Task: estimate the DFT-r2SCAN result for GaAs (P6_3/mmc, no. 194).
Answer: unit-cell volume 76.44 Å³ and number of atoms in the cell 4

Q: What does MACE-MPA-0 (machine-learned potential) give for SnGe2SiO8 (Pm)?
A: The unit-cell volume is 119.7 Å³ and the number of formula units Z is 1.

Q: What does HISS give for Pb3ZnSe4 (P4/mmm, no. 123)?
A: The unit-cell volume (Z = 1) is 216.9 Å³ and the volume per atom is 27.12 Å³.

Task: estimate the DFT-r2SCAN result for AgCuAl2Te4 (I-42m, no. 121).
Answer: unit-cell volume 462.9 Å³ and number of atoms in the cell 16

Q: What does DFT-r2SCAN give for Zr5Ge3 (I4/mcm)?
A: The unit-cell volume (Z = 4) is 627.8 Å³ and the volume per atom is 19.62 Å³.

Q: What does DFT-HSE06 give for In2Ga2PSbAs2 (Pm)?
A: The unit-cell volume is 211.1 Å³ and the number of formula units Z is 1.

Task: estimate the DFT-r2SCAN result for CrFeCoPb (F-43m, no. 216) (remark: doubtful: the cells may be in different spin or electronic states, so their differences needn't come from the stated change).
Answer: unit-cell volume (Z = 4) 227.7 Å³

Task: estimate the DFT-r2SCAN result for Zr5RhSb3 (P6_3/mcm, no. 193).
Answer: unit-cell volume (Z = 2) 381.2 Å³

Task: estimate the CHGNet 0.3.0+D3(BJ) (machine-learned potential) result for C7H4Cl2O (P2_1, no. 4).
Answer: unit-cell volume 330.0 Å³ and number of formula units Z 2

Q: What does DFT-PBEsol give for MnFeSi4 (P4/mmm, no. 123)?
A: The unit-cell volume is 74.53 Å³ and the number of formula units Z is 1.

Q: What does PET-OMAD-S (machine-learned potential) give for Ga5AlN6 (Cm, no. 8)?
A: The unit-cell volume is 269.4 Å³, the number of atoms in the cell is 24 and the volume per atom is 11.23 Å³.

Q: What does DFT-r2SCAN give for RbRaTeI (F-43m, no. 216)?
A: The unit-cell volume is 3234 Å³ and the number of atoms in the cell is 64.

Task: estimate the DFT-PBE result for α-CdSO4 (Pmn21).
Answer: unit-cell volume (12 atoms) 156.8 Å³ and volume per atom 13.07 Å³

Q: What does DFT (LDA) give for InBP2 (R3m, no. 160)?
A: The unit-cell volume (hexagonal axes, 12 atoms) is 210.6 Å³.

Task: estimate the MACE-MPA-0 (machine-learned potential) result for Sr2TiVO6 (P4/mmm, no. 123).
Answer: unit-cell volume 121.5 Å³ and number of formula units Z 1

Q: What does PW91 give for YLi3 (Fm-3m, no. 225)?
A: The unit-cell volume is 372.2 Å³ and the number of atoms in the cell is 16.

Task: estimate the DFT-PBEsol result for AgInSnSe4 (I-4, no. 82).
Answer: unit-cell volume (14 atoms) 380.6 Å³ and volume per atom 27.19 Å³

Task: estimate the DFT-r2SCAN result for Au3Cu (I4/mmm, no. 139).
Answer: unit-cell volume 129.2 Å³ and number of atoms in the cell 8

Q: What does optB88-vdW give for GaIn2PAs2 (P3m1)?
A: The unit-cell volume (Z = 1) is 159.0 Å³.

Task: estimate the DFT-r2SCAN result for HfMo2Mn (P3m1, no. 156).
Answer: unit-cell volume (Z = 3) 203.3 Å³ and volume per atom 16.94 Å³

Q: What does MACE-MPA-0 (machine-learned potential) give for Fe3AlInSi3 (P-1, no. 2)?
A: The unit-cell volume (Z = 2) is 206.5 Å³.

Q: What does DFT-PBEsol give for BaCaTi2O6 (P4/mmm, no. 123)?
A: The unit-cell volume is 119.2 Å³ and the number of atoms in the cell is 10.

Q: What does r2SCAN+rVV10 give for RhSeCl (C2/m, no. 12)?
A: The unit-cell volume is 248.3 Å³, the number of atoms in the cell is 12 and the volume per atom is 20.69 Å³.

Task: estimate the vdW-DF result for MoSTe (P-3m1, no. 164).
Answer: unit-cell volume (6 atoms) 146.3 Å³ and volume per atom 24.39 Å³

Task: estimate the MACE-MPA-0 (machine-learned potential) result for MgSnP2O8 (C2/m, no. 12).
Answer: unit-cell volume (24 atoms) 287.3 Å³

Q: What does DFT-PBE give for ZrTiBi (I4/mmm)?
A: The unit-cell volume is 263.9 Å³ and the number of atoms in the cell is 12.

Task: estimate the DFT-PBEsol result for RbCrVCl6 (P-31c, no. 163).
Answer: unit-cell volume 488.4 Å³ and number of atoms in the cell 18

Q: What does GFN1-xTB (tight binding) give for Mo3TiSe8 (Pmm2, no. 25)?
A: The unit-cell volume (12 atoms) is 240.9 Å³.

Task: estimate the PET-OMAD-S (machine-learned potential) result for SrSi2 (Fddd, no. 70).
Answer: unit-cell volume (24 atoms) 528.3 Å³

Q: What does r2SCAN+U give for Mn3SiO8 (Pmc2_1, no. 26)?
A: The unit-cell volume is 230.4 Å³ and the number of formula units Z is 2.

Q: What does DFT-r2SCAN give for PtGeSTe (C2/m)?
A: The unit-cell volume is 345.4 Å³, the number of formula units Z is 4 and the volume per atom is 21.59 Å³.

Q: What does rev-vdW-DF2 give for La5Si3 (I4/mcm, no. 140)?
A: The unit-cell volume is 872.6 Å³, the number of formula units Z is 4 and the volume per atom is 27.27 Å³.